Computed values

PBEsol+DMFT run on ZnAuRh2Ba4(11-20) in P-6m2, slab thickness = 4.5 Å finished: Sommerfeld coefficient γ = 23.672 mJ/(mol K²)